WMo2Se4S2 (P3m1) / r2SCAN+rVV10 / unit cell volume (Z = 1): 183.2 Å³
CeLaCd3Pb3 (P-4m2) / r²SCAN / unit cell volume (8 atoms): 217.3 Å³
zinc-blende PbSe / GGA-PBEsol / unit cell volume (8 atoms): 311.3 Å³
cubic perovskite RbHgF3 / PBE0 / unit cell volume: 94.95 Å³ / number of formula units Z: 1
CaH2B2O5 (I-42m) / r²SCAN / unit cell volume (40 atoms): 373.6 Å³
HfTaAu (P4/nmm) / DFT-LDA / unit cell volume: 107.1 Å³ / number of atoms in the cell: 6
NiTeO (P4/nmm) / GGA-PBEsol / unit cell volume (Z = 2): 104.8 Å³ / volume per atom: 17.47 Å³
CsRbZrF6 (P3m1) / GGA-PBEsol / unit cell volume: 164.6 Å³ / number of formula units Z: 1 / volume per atom: 18.29 Å³
CaTiN2O8 (P-3) / r²SCAN / unit cell volume: 122.3 Å³ / number of formula units Z: 1 / volume per atom: 10.19 Å³
CuAlO2 (P4mm) / GGA-PBE / unit cell volume: 43.74 Å³ / number of formula units Z: 1
1T-TiTe2 (P-3m1) / PBE+D3(BJ) / unit cell volume: 75.37 Å³ / number of formula units Z: 1
Ca4PtN (C2/c) / r²SCAN / unit cell volume (Z = 4): 591.8 Å³ / volume per atom: 24.66 Å³
Zn2Mn3O8 (R-3m) / r2SCAN+U / unit cell volume (hexagonal axes): 406.0 Å³ / number of formula units Z: 3
Ca2AsH (P4/nmm) / PET-OMat-S (machine-learned potential) / unit cell volume (Z = 2): 161.8 Å³ / volume per atom: 20.22 Å³
Li4SiS4 (P42/nmc) / GGA-PBEsol / unit cell volume: 340.9 Å³ / number of formula units Z: 2 / volume per atom: 18.94 Å³
Nb2SnC MAX phase (P63/mmc) / DFT-LDA / unit cell volume: 122.1 Å³ / number of atoms in the cell: 8
FeCo2CSn (P4/mmm) / GGA-PBE / unit cell volume (5 atoms): 57.46 Å³
Cu2TiF8 (P-1) / r2SCAN+U / unit cell volume: 161.6 Å³ / number of atoms in the cell: 11 / volume per atom: 14.69 Å³
TaN (P63/mmc) / PET-OMat-S (machine-learned potential) / unit cell volume (4 atoms): 43.00 Å³
HfTiSnS6 (R3) / PET-OMat-S+D3(BJ) (machine-learned potential) / unit cell volume (hexagonal axes, Z = 3): 563.6 Å³
Ca2NiSi3 (Fmmm) / r²SCAN / unit cell volume (48 atoms): 952.8 Å³
PdAu2In3 (Cmmm) / r²SCAN / unit cell volume: 522.5 Å³ / number of atoms in the cell: 24 / volume per atom: 21.77 Å³
PbSi5C3Ge3 (P3m1) / PET-MAD-S 1.6 (machine-learned potential) / unit cell volume (12 atoms): 190.1 Å³ / volume per atom: 15.84 Å³
HgSiO3 (Pnma) / r²SCAN / unit cell volume (20 atoms): 306.8 Å³
Ga2AlAs3 (P3m1) / PET-OMat-S (machine-learned potential) / unit cell volume (Z = 2): 284.7 Å³
EuPd2As2 (P4/mmm) / PET-OMat-S (machine-learned potential) / unit cell volume (Z = 1): 98.77 Å³ / volume per atom: 19.75 Å³
La2BiTe (Cmme) / GGA-PBEsol / unit cell volume (Z = 8): 1087 Å³
AgV2Sb3 (P-4m2) / GGA-PBEsol / unit cell volume: 114.5 Å³ / number of formula units Z: 1
Ti6WO12 (R-3) / MS1 / unit cell volume (hexagonal axes, 57 atoms): 602.1 Å³
TiAg2In4 (P4/mmm) / HISS / unit cell volume: 147.5 Å³ / number of atoms in the cell: 7
alpha-Mg3Sb2 / r²SCAN / unit cell volume (Z = 1): 130.9 Å³
L12 Ag3Au (Pm-3m) / SevenNet-l3i5 (machine-learned potential) / unit cell volume (Z = 1): 72.18 Å³